First-principles data

Crystal & Symmetry & Theory & Remark & Result & measured \\
\hline
cubic Ba$_2$EuPtO$_6$ & Fm-3m & DFT (r2SCAN) & - & net magnetic moment μ 0.5 μ_B/atom & - \\
tetragonal VPt$_4$ & I4/m & DFT (r2SCAN) & - & bulk modulus B 246 GPa & - \\
(110) tetragonal GaTiTaO$_6$ surface & P4$_2$nm & HSE06, as a correction to r2SCAN+rVV10 & - & surface ionisation energy calculated with HSE06 8.52 eV; surface electron affinity χ calculated with HSE06 5.00 eV & - \\
monoclinic WPt$_{14}$Ge & P2/m & a learned potential, on a structure that the potential relaxed and DFT didn't & - & MLIP-relaxed volume (no DFT relaxation) 14.95 Å³ per atom; ΔE$_f$ with both energy and relaxation from an ML potential instead of DFT -0.086 eV per atom; MLP-predicted formation energy with respect to competing phases for a structure relaxed by the MLP only, without DFT 99 meV atom⁻¹ & - \\
monoclinic GdHg$_{23}$Cd$_8$PS$_{31}$ & Cm & r2SCAN+rVV10 & the magnetic order is undecided & net magnetic moment μ 0.1 μ_B/atom & - \\
monoclinic CuSi$_2$P$_3$ & Cc & hybrid DFT (HSE06) & - & formation energy -0.3 eV per atom & - \\
EuSeO4 & Cmcm & DFT (r2SCAN) & - & D(E$_F$) 0.24 per eV per atom & - \\
orthorhombic CaPrO(BO$_3$) & Pnma & r2SCAN shifted to the HSE06 gap & - & n$_a$(589 nm) 1.78; refractive index n$_b$ at 589 nm 1.77; refractive index for 589 nm light polarised parallel to the c-axis 1.80 & - \\
hexagonal SrCu$_3$Si$_2$ & P6/mmm & DFT (PBEsol) & - & average DOS within approximately ±0.2 eV of the Fermi level 0.372 states/eV per atom; Voigt–Reuss–Hill shear modulus 51.42 GPa; E$_{VRH}$ 131.3 GPa; elastic tensor component C$_{11}$ 147.1 GPa; elastic tensor component C$_{12}$ 61.23 GPa; elastic tensor component C$_{13}$ 67.92 GPa & - \\
cubic Mg$_4$La$_4$Zn$_3$CdIn$_4$ & P-43m & DFT (PBEsol) & - & bulk modulus B 54 GPa & - \\
FrEuMo2O8 & P-3m1 & r2SCAN+U & - & formation energy relative to the convex hull 29 meV atom⁻¹; calculated density 4.27 g/cm³; ΔE$_f$ with SOC -2.360 eV per atom & - \\
α-molybdenum trioxide & Pnma & r2SCAN and r2SCAN+rVV10 & - & static k value 16 & static permittivity = 35 (298 K) \\